CaTlSeBr [R3m]; HSE06; calculated VBM–CBM gap 2.99 eV